Computed values

r²SCAN gives Cl on Se's site next to Ta on W's site in 2H-WSe2 [P63/mmc] a lowest calculated energy vs. the NN pair (charge 0, separation 4.14 Å) of 0.28 eV, a lowest calculated energy vs. the NN pair (charge 0, separation 4.81 Å) of 0.50 eV and a lowest calculated energy vs. the NN pair (charge 0, separation 5.28 Å) of 0.29 eV.

r²SCAN predicts that SrCaTi2O6 [No. 44] has a minimum optical phonon frequency ω_min at the Γ point (imaginary modes negative) of -82.03 cm^-1.

r²SCAN gives SrSiF6 [No. 225] (constrained to the SrTiF6 lattice) a low-frequency dielectric constant of 6.

r2SCAN+rVV10 with HSE06 band edges predicts that substitutional nitrogen on the tellurium site (N_Te) in Cd8Te7Se [No. 216] (lattice site 4a (0 0 0), growth environment most favourable for its incorporation) has an E_f(q = +1, E_F = E_VBM) of 4.02 eV, an E_f(q = 0, E_F = E_VBM) of 3.37 eV and an E_f(q = -1, E_F = E_VBM) of 3.45 eV.

r2SCAN+rVV10 with HSE06 band edges gives a BaB2Se6(001) [Cmce]/Sb2S3(100) [Pnma] stack a ΔE_v (film relative to the substrate) of -0.262 eV and a ΔE_c (film relative to the substrate) of 0.543 eV.

rev-vdW-DF2 predicts that Bi2S2Se [No. 166] (-0.8% strain applied along the [1-100] axis) has a strain energy of 0.344 meV per atom and a longitudinal stress in uniaxial tension (+) or compression (−) of -0.500 GPa.

r²SCAN predicts that Cs3SrPb2F9 [No. 164] has a Cs 5p orbital occupancy per atom of 5.9, a centre of gravity of the occupied Cs 5p states with respect to the top of the valence band of -7.48 eV, a Pb 6s orbital occupancy per atom of 1.9, a centre of gravity of the occupied Pb 6s states with respect to the top of the valence band of -5.06 eV, a Pb 6p orbital occupancy per atom of 0.7 and a centre of gravity of the occupied Pb 6p states with respect to the top of the valence band of -4.08 eV.

r2SCAN with spin–orbit coupling predicts that AgMg2InTe4 [No. 121] has an undoped conductivity σ divided by scattering time τ at 900 K of 0.00058 ×10¹⁸ per Ω m s.

r2SCAN+rVV10 gives C22H24N4NiO8 [P-1] an elastic tensor component C44 of 21.0 GPa, an elastic tensor component C55 of 4.5 GPa, an elastic tensor component C66 of 4.2 GPa, an elastic tensor component C14 of 2.8 GPa, an elastic tensor component C15 of -1.7 GPa and an elastic tensor component C16 of -3.0 GPa.

r2SCAN+U gives hexagonal MnInO3 [No. 185] an elastic tensor component C11 of 244 GPa, an elastic tensor component C12 of 157 GPa, an elastic tensor component C13 of 136 GPa, an elastic tensor component C33 of 321 GPa and an elastic tensor component C44 of 98.7 GPa.

PBEsol gives MnGe [P213] (+1% biaxial strain in the (111) plane) a magnetization M of 0.9 μB/atom. Experiment gives unstrained MnGe (B20, P213) a saturation moment per atom of 0.95 μB (in a saturating field, 5 K, approximate; field-induced technical saturation above about 13 T, helimagnet, magnetization curves).

a hydrogen-like model (on r2SCAN's band mass) gives the fluorine vacancy (V_F) in TlIn6O9F3 [No. 1] (remark: a hydrogen-like estimate) a DD-RSH-CAM donor transition level below the conduction band minimum of 0.01 eV and a deepest defect level from the nearest band edge (DD-RSH-CAM) of 0.01 eV.